Calculated properties

ZrAu<sub>3</sub>NaTe<sub>4</sub> [P-42m], -3.6% biaxial strain in the (100) plane
functional: r²SCAN+SOC
energy relative to the unstrained structure: 15.83 meV atom⁻¹
avg. in-plane stress (+ = tension): -2.363 GPa

AlAuTe<sub>2</sub> [Ibam], (0 1 0) slab
functional: r²SCAN+rVV10
specific surface energy: 0.18 J/m²

GdPoI [Pmmn]
functional: r²SCAN+rVV10
computed E<sub>g</sub> (direct): 1.46 eV
computed E<sub>gap</sub> with SO coupling: 0.88 eV

Ga<sub>2</sub>CoSc<sub>2</sub> [C2/m]
functional: DFT (r2SCAN)
V/N: 17.4 A^3/atom